DFT results

Q: What does r2SCAN give for the Mg-Au-Bi compound Mg4Au5Bi in P4/mmm?
A: The interband ε2 (3 eV) is 6.4 and the interband ε2 (5 eV) is 3.9.

Q: What does r2SCAN give for Co2GeP in P21/c?
A: The interband ε2 (3 eV) is 13 and the interband ε2 (5 eV) is 16.

Task: estimate the r2SCAN+rVV10 result for calcium indium antimonide (CaIn2Sb) in I-4m2.
Answer: interband ε2 (3 eV) 13 and interband ε2 (5 eV) 4.8

Task: estimate the r2SCAN result for LaMg5Ir2 in Immm.
Answer: interband ε2 (3 eV) 11 and interband ε2 (5 eV) 4.1

Q: What does r2SCAN give for Ca2AgIn in Pmma?
A: The interband ε2 (3 eV) is 7.0 and the interband ε2 (5 eV) is 3.9.

Q: What does r2SCAN give for the La-Ni-In compound La2NiIn8 in P4/mmm?
A: The interband ε2 (3 eV) is 10 and the interband ε2 (5 eV) is 7.7.

Task: estimate the r2SCAN result for the Ba-Mg-Ag compound Ba6Mg5Ag in Cmmm.
Answer: interband ε2 (3 eV) 7.5 and interband ε2 (5 eV) 2.8

Task: estimate the r2SCAN result for the Sc-Ag-Zn compound ScAg7Zn5 in Imm2.
Answer: interband ε2 (3 eV) 10 and interband ε2 (5 eV) 4.4

Q: What does r2SCAN give for Pt3Ga4 in C2/m?
A: The interband ε2 (0.5 eV) is 63, the interband ε2 (0.75 eV) is 52, the interband ε2 (1 eV) is 34, the interband ε2 (1.25 eV) is 23, the interband ε2 (1.5 eV) is 18 and the interband ε2 (2 eV) is 19.

Q: What does r2SCAN give for LaRhGeSi2 in I4mm?
A: The interband ε2 (0.5 eV) is 34, the interband ε2 (0.75 eV) is 36, the interband ε2 (1 eV) is 34, the interband ε2 (1.25 eV) is 29, the interband ε2 (1.5 eV) is 32 and the interband ε2 (2 eV) is 20.

Q: What does r2SCAN give for Sc2HfNiIr2Al3 in Amm2?
A: The interband ε2 (3 eV) is 14 and the interband ε2 (5 eV) is 9.0.

Q: What does r2SCAN give for dysprosium silver antimonide (DyAgSb2) in P4/nmm?
A: The interband ε2 (3 eV) is 15 and the interband ε2 (5 eV) is 8.7.